At the SevenNet-l3i5 (machine-learned potential) level, tetragonal Ta4Si3 (space group I4/mmm, tetragonal) shows a conventional cell volume of 223.3 Å³, a number of atoms in the cell of 14 and a volume per atom of 15.95 Å³.